SrPb2O2I2 [C2/m] was studied in vdW-DF-cx, where its volume of the unit cell equals 395.4 Å³ and its number of atoms in the cell equals 14.
Pt2Cu [I4/mmm] was studied in r2SCAN, where its volume of the unit cell equals 84.45 Å³ and its number of formula units Z equals 2.